DFT results

HSE06 predicts that cubic perovskite potassium magnesium fluoride ([001], [110] shear strain component = +3.38%) has a calculated energy gap of 9.45 eV. HSE06 gives aluminum arsenate (space group I$\bar{4}$, no. 82) a calculated energy gap of 6.61 eV. HSE06 gives K$_2$Sc$_9$Te$_{10}$ (space group P$\bar{3}$m1, no. 164) a calculated energy gap of 0.00 eV. TM predicts that CoSi$_2$V$_5$ (space group P$\bar{4}$m2, no. 115) has a calculated energy gap of 0.00 eV. PBEsol predicts that AgSnTi$_6$ (space group P$\bar{6}$m2, no. 187) has a calculated energy gap of 0.00 eV. r²SCAN+D3(BJ)-ATM predicts that ordered Cs$_{0.5}$K$_{0.5}$SbS$_{0.5}$Se$_{1.5}$ (space group P1, no. 1) (-1.5% biaxial strain parallel to (001)) has a calculated energy gap of 1.82 eV. HSE06@PBE gives CsYCl2Br2 (space group R3m) (on the lattice of RbYCl2Br2) a calculated energy gap of 5.58 eV. HISS predicts that Be$_3$CdSe$_7$Zn$_3$ (space group R3m, no. 160) (with the lattice vectors of Be$_3$CdZn$_3$S$_7$) has a calculated energy gap of 2.67 eV. HSE06 predicts that H$_6$K$_2$LiMn (space group P$\bar{3}$m1, no. 164) has a calculated energy gap of 2.80 eV. As measured, Ag2GeTe3 (phase not stated) has a band gap of 0.25 eV (thermal gap, transport). HSE06 gives Ag$_2$GeTe$_3$ (space group Cc, no. 9) a calculated energy gap of 0.49 eV. HSE06 predicts that a chemically disordered alloy of Ba$_x$Ca$_{1-x}$WO$_4$ (x = 0.35) (space group C2/c, no. 15) has a calculated energy gap of 5.89 eV. HSE06 gives AsGeHf (space group P4/nmm, no. 129) a calculated energy gap of 0.00 eV. B3LYP gives ordered Mg$_{0.6}$Zn$_{0.4}$O (space group I4/mmm, no. 139) ([001], [100] shear strain component = +1.8%) a calculated energy gap of 4.43 eV. GLLB-SC gives Cd$_2$HgPbSe$_4$ (space group Ama2, no. 40) a calculated energy gap of 1.22 eV. r²SCAN+rVV10 predicts that AlTe$_2$Y (space group Pm, no. 6) has a calculated energy gap of 0.08 eV. mBJ predicts that As$_5$Ir$_5$Ta$_4$ (space group I$\bar{4}$, no. 82) has a calculated energy gap of 0.92 eV. WC predicts that PdSi$_2$Ti (space group P4/mmm, no. 123) (+2% biaxial strain parallel to (001)) has a calculated energy gap of 0.00 eV. HSE06 predicts that AgBrH (space group Fmmm, no. 69) has a calculated energy gap of 3.19 eV. HSE06 gives Ba3Al3P5 (space group R-3c) a calculated energy gap of 2.12 eV. TPSS gives cesium hydrosulfide (space group R3m, no. 160) a calculated energy gap of 3.60 eV. HSE06 predicts that PtRb$_2$SeTe (space group Imm2, no. 44) has a calculated energy gap of 1.87 eV. HSEsol predicts that Zn3Mo2O9 (space group P21/m) has a calculated energy gap of 4.67 eV. HSE06 gives BaCdPt$_4$ (space group F$\bar{4}$3m, no. 216) (with the lattice vectors of BaPt$_4$In) a calculated energy gap of 0.00 eV. QSGW predicts that BeKP (space group P$\bar{6}$m2, no. 187) has a calculated energy gap of 2.49 eV. Experimentally, CdSe (phase not stated) has a band gap of 1.83 eV (single crystal, 80 K, direct). rVV10 predicts that cadmium selenide (space group P3$_2$21, no. 154) has a calculated energy gap of 0.20 eV. HSE06 gives Bi7CoAl4O18 (space group P1) a calculated energy gap of 2.70 eV. HSE06 gives Ag$_4$Al$_2$CuF$_{12}$ (space group P$\bar{1}$, no. 2) a calculated energy gap of 3.49 eV. PBE+D3 predicts that O$_{12}$Rb$_2$Se$_4$Zn$_3$ (space group P2$_1$/c, no. 14) has a calculated energy gap of 4.12 eV. HSE06 predicts that barium orthoborate (space group R$\bar{3}$c, no. 167) has a calculated energy gap of 6.02 eV. r2SCAN gives NaLaRu2O8 (space group P1) a calculated energy gap of 1.14 eV. Experiment gives ZrS3 (P21/m) an optical gap of 2.17 eV (monoclinic, single crystal, optical transmission). DD-r²SCANH with spin-orbit coupling gives zirconium trisulfide (space group P2$_1$/m, no. 11) a calculated energy gap of 2.28 eV. r²SCAN+rVV10 gives ClSeU (space group P$\bar{1}$, no. 2) a calculated energy gap of 0.61 eV.